Computed values

We ran HSE on the (Al_Si + Ga_Si) complex in low quartz (SiO2) and found that its pair binding energy for (Al_Si-Ga_Si)⁰ from Al_Si⁰ + Ga_Si⁰ (positive means attraction) is 0.59 eV, its pair binding energy for (Al_Si-Ga_Si)⁻ from Al_Si⁻ + Ga_Si⁰ (positive means attraction) is 0.71 eV and its pair binding energy for (Al_Si-Ga_Si)²⁻ from Al_Si⁻ + Ga_Si⁻ (positive means attraction) is -1.30 eV.
We ran HSE on Ta on Hf's site next to Zr on Hf's site in HfO2 in Pca21 (remark: some electrons of Ta_Hf–Zr_Hf(-5) may be the host's own; Ta_Hf–Zr_Hf(-5) may not be converged; some electrons of Ta_Hf(-5) may be the host's own; Ta_Hf(-5) may not be converged) and found that its pair binding energy for n-type limit, EF = Ec (positive means attraction) is -0.15 eV.
When the (Hf_Al + O_N) complex in 2H-AlN is calculated with PBE0, the pair binding energy for (Hf_Al-O_N)²⁺ from Hf_Al⁺ + O_N⁺ (positive means attraction) is -0.62 eV, the pair binding energy for (Hf_Al-O_N)⁺ from Hf_Al⁰ + O_N⁺ (positive means attraction) is 0.32 eV, the pair binding energy for (Hf_Al-O_N)⁰ from Hf_Al⁰ + O_N⁰ (positive means attraction) is 1.44 eV, the pair binding energy for (Hf_Al-O_N)⁻ from Hf_Al⁰ + O_N⁻ (positive means attraction) is 1.54 eV and the pair binding energy for (Hf_Al-O_N)²⁻ from Hf_Al⁻ + O_N⁻ (positive means attraction) is 1.75 eV.
We ran HSE on the (Cl_O + V_Al) complex in alpha-Al2O3 in #167 (remark: Cl_O–v_Al can rearrange into a lower defect; the host may rearrange around Cl_O(-1); v_Al can rearrange into a lower defect) and found that its pair binding energy for n-type limit, EF = Ec (positive means attraction) is 2.29 eV.
We ran PBE0 on the (B_Si + V_N) complex in beta-Si3N4 in #176 (remark: B_Si–v_N(-4) can rearrange into a lower defect; the host may rearrange around B_Si–v_N(-4); B_Si–v_N(-4) may not be converged) and found that its pair binding energy for (B_Si-V_N)⁴⁻ from B_Si⁻ + V_N³⁻ (positive means attraction) is -1.68 eV.
When the (F_O + V_O) complex in wurtzite ZnO in #186 is calculated with PBE0, the pair binding energy for (F_O-V_O)³⁺ from F_O⁺ + V_O²⁺ (positive means attraction) is -0.82 eV and the pair binding energy for (F_O-V_O)⁺ from F_O⁺ + V_O⁰ (positive means attraction) is 0.06 eV.
When the (O_C + V_C) complex in 4H-SiC is calculated with r²SCAN, the pair binding energy for (O_C-V_C)⁴⁺ from O_C²⁺ + V_C²⁺ (positive means attraction) is -1.60 eV, the pair binding energy for (O_C-V_C)²⁺ from O_C²⁺ + V_C⁰ (positive means attraction) is 1.29 eV, the pair binding energy for (O_C-V_C)⁺ from O_C⁺ + V_C⁰ (positive means attraction) is 2.12 eV, the pair binding energy for (O_C-V_C)⁰ from O_C⁰ + V_C⁰ (positive means attraction) is 2.77 eV and the pair binding energy for (O_C-V_C)⁻ from O_C⁰ + V_C⁻ (positive means attraction) is 2.46 eV.
We ran HSE on the (V_Ca + H_i) complex in fluorite CaF2 (remark: the host may rearrange around v_Ca(0)) and found that its pair binding energy for neutral defects (positive means attraction) is 6.58 eV.
We ran r²SCAN on a vacancy of Sn next to interstitial H in rutile SnO2 in P42/mnm (remark: the host may rearrange around v_Sn–H_i(0); v_Sn–H_i can rearrange into a lower defect; the host may rearrange around v_Sn(-1); v_Sn can rearrange into a lower defect) and found that its pair binding energy for (V_Sn-H_i)⁰ from V_Sn⁻ + H_i⁺ (positive means attraction) is 2.34 eV.
When La on Zr's site next to Y on Hf's site in HfZrO4 in Pc (an ordered alloy) is calculated with HSE (remark: the host may rearrange around La_Zr–Y_Hf(+2); the host may rearrange around La_Zr(+1); the host may rearrange around Y_Hf(+1)), the pair binding energy for (La_Zr-Y_Hf)²⁺ from La_Zr⁺ + Y_Hf⁺ (positive means attraction) is 0.84 eV.
We ran HSE on the (O_N + V_N) complex in sinoite (Si2N2O) (remark: v_N(+3) can rearrange into a lower defect; v_N can rearrange into a lower defect) and found that its pair binding energy for p-type limit, EF = Ev (positive means attraction) is -1.30 eV.
We ran HSE on the (As_N + Sc_Ga) complex in alpha-GaN and found that its pair binding energy for (As_N-Sc_Ga)²⁺ from As_N⁺ + Sc_Ga⁰ + h⁺ (positive means attraction) is -0.01 eV, its pair binding energy for (As_N-Sc_Ga)⁺ from As_N⁺ + Sc_Ga⁰ (positive means attraction) is -0.05 eV and its pair binding energy for (As_N-Sc_Ga)⁰ from As_N⁰ + Sc_Ga⁰ (positive means attraction) is -0.15 eV.
We ran PBE0 on the (Y_Zr + Y_Zr) complex in monoclinic ZrO2 (remark: the host may rearrange around Y_Zr–Y_Zr(+1); the host may rearrange around Y_Zr(+1)) and found that its pair binding energy for (Y_Zr-Y_Zr)⁺ from Y_Zr⁰ + Y_Zr⁺ (positive means attraction) is 1.26 eV.
We ran r²SCAN on the (F_O + S_O) complex in beta-Ga2O3 in #12 (remark: the host may rearrange around F_O–S_O(+5); F_O–S_O(+5) may not be converged; S_O(+4) may not be converged; the host may rearrange around S_O(+4)) and found that its pair binding energy for (F_O-S_O)⁵⁺ from F_O⁺ + S_O⁴⁺ (positive means attraction) is -1.02 eV.
When Mg on In's site next to Mo on In's site in bixbyite In2O3 in Ia-3 is calculated with HSE, the pair binding energy for EF = Ev + Eg/2 (positive means attraction) is 1.22 eV, the pair binding energy for n-type limit, EF = Ec (positive means attraction) is 0.57 eV and the pair binding energy for neutral defects (positive means attraction) is 2.41 eV.
We ran HSE on the (N_Ge + Sb_Ge) complex in Ge-I and found that its pair binding energy for p-type limit, EF = Ev (positive means attraction) is 0.39 eV, its pair binding energy for EF = Ev + Eg/2 (positive means attraction) is 1.08 eV, its pair binding energy for n-type limit, EF = Ec (positive means attraction) is 1.08 eV and its pair binding energy for neutral defects (positive means attraction) is 1.45 eV.